Calculated properties

| Formula | Theory | Remark | Result |
|---|---|---|---|
| monolayer MoSe2 on Tl(0001) | r²SCAN+rVV10 | - | unrelaxed work of separation 0.476 J/m²; spacing 3.17 Å; work function of the contact 3.52 eV; change of vacuum level on adding the sheet 0.642 eV |
| NiTe₂–monolayer MoSi₂N₄ interface | r²SCAN+rVV10 | - | unrelaxed work of separation 0.286 J/m²; spacing 3.56 Å; work function of the contact 4.67 eV; change of vacuum level on adding the sheet -0.219 eV |
| Fe (110)–monolayer BiOBr interface | r²SCAN+rVV10 | - | unrelaxed work of separation 0.626 J/m²; spacing 2.45 Å; work function of the contact 5.04 eV; change of vacuum level on adding the sheet -0.756 eV |
| monolayer MoSe2 on Sc(0001) | r²SCAN+rVV10 | the sheet didn't stay whole | unrelaxed work of separation 2.35 J/m²; spacing 1.97 Å; work function of the contact 3.68 eV; change of vacuum level on adding the sheet 0.671 eV |
| Ni (111)–monolayer PtTe₂ interface | r²SCAN+rVV10 | - | unrelaxed work of separation 1.632 J/m²; spacing 2.287 Å; work function of the contact 5.081 eV; change of vacuum level on adding the sheet -0.361 eV |
| monolayer BiOBr on Os(10-10) | r²SCAN+rVV10 | - | unrelaxed work of separation 0.624 J/m²; spacing 2.656 Å; work function of the contact 5.207 eV; change of vacuum level on adding the sheet -0.760 eV |
| monolayer WSe2 on Ag(100) | r²SCAN+rVV10 | - | unrelaxed work of separation 0.707 J/m²; spacing 2.77 Å; work function of the contact 4.35 eV |
| monolayer α-In2Se3 (octahedral In down) on Td-WTe2 | r²SCAN+rVV10 | - | unrelaxed work of separation 0.253 J/m²; spacing 3.43 Å; work function of the contact 4.74 eV; change of vacuum level on adding the sheet -0.799 eV |
| Cr (100)–monolayer BiOI interface | r²SCAN+rVV10 | - | unrelaxed work of separation 1.57 J/m²; spacing 1.93 Å; work function of the contact 4.16 eV; change of vacuum level on adding the sheet -0.0251 eV |
| TaSe₂–monolayer ZrNCl interface | r²SCAN+rVV10 | - | unrelaxed work of separation 0.233 J/m²; spacing 3.39 Å; work function of the contact 5.62 eV; change of vacuum level on adding the sheet -0.128 eV |
| Pt (100)–monolayer WSi₂N₄ interface | r²SCAN+rVV10 | - | unrelaxed work of separation 0.576 J/m²; spacing 2.98 Å; work function of the contact 5.79 eV; change of vacuum level on adding the sheet -1.06 eV |
| Sc (101̄0)–monolayer ZrSe₂ interface | r²SCAN+rVV10 | the sheet didn't stay whole | unrelaxed work of separation 2.25 J/m²; spacing 1.72 Å; work function of the contact 3.70 eV; change of vacuum level on adding the sheet 1.34 eV |
| Ta (111)–monolayer InSe interface | r²SCAN+rVV10 | the sheet didn't stay whole | unrelaxed work of separation 5.498 J/m²; spacing 1.099 Å; work function of the contact 3.850 eV; change of vacuum level on adding the sheet 1.521 eV |
| Au (100)–monolayer MoSSe (S side down) interface | r²SCAN+rVV10 | - | unrelaxed work of separation 0.753 J/m²; spacing 2.634 Å; work function of the contact 5.184 eV; change of vacuum level on adding the sheet -0.959 eV |
| monolayer InSe on Al(111) | r²SCAN+rVV10 | - | unrelaxed work of separation 0.343 J/m²; spacing 3.24 Å; work function of the contact 4.16 eV; change of vacuum level on adding the sheet 0.145 eV |
| RuO₂ (110)–monolayer GaTe interface | r²SCAN+rVV10 | - | unrelaxed work of separation 0.422 J/m²; spacing 2.358 Å; work function of the contact 5.472 eV; change of vacuum level on adding the sheet -0.573 eV |